## rhombohedral ScSbS3 (No. 160)
r²SCAN+rVV10 results
cell volume (hexagonal axes, Z = 3): 340.2 Å³